Simulation summary

Q: What does r2SCAN+rVV10 give for KHSO5·H2O [C2/c]?
A: The E_hull is 96 meV per atom, the crystal binding energy relative to isolated atoms is 3.84 eV atom⁻¹ and the ρ is 2.25 g/cm³.